First-principles data

When FrCeZnTe3 (francium cerium zinc telluride) (space group #63) is calculated with r2SCAN+rVV10, the unit cell volume (Z = 4) is 922.8 Å³ and the volume per atom is 38.45 Å³.
When Sn2TiZrBa4O12 (space group #139) is calculated with SevenNet-l3i5 (machine-learned potential), the unit cell volume (40 atoms) is 577.1 Å³ and the volume per atom is 14.43 Å³.
We ran r2SCAN+rVV10 on InAlOTe2 (space group Cm) and found that its unit cell volume is 295.3 Å³ and its number of atoms in the cell is 10.
We ran DFT (r2SCAN) on L12 Fe3Ge (remark: doubtful) and found that its unit cell volume (4 atoms) is 49.75 Å³ and its volume per atom is 12.44 Å³.
When NaAgO (sodium silver oxide) (space group #216) is calculated with DFT (PBEsol), the unit cell volume (Z = 4) is 174.2 Å³.
When BaWNiAs2 (space group I-4m2) is calculated with SevenNet-0 (machine-learned potential), the unit cell volume (10 atoms) is 216.3 Å³ and the volume per atom is 21.63 Å³.
When BiHgO2Cl (space group P4/nmm) is calculated with optB86b-vdW, the unit cell volume is 177.8 Å³, the number of atoms in the cell is 10 and the volume per atom is 17.78 Å³.
When Pd2Au (space group I4/mmm) is calculated with EAM (force field), the unit cell volume is 92.83 Å³ and the number of atoms in the cell is 6.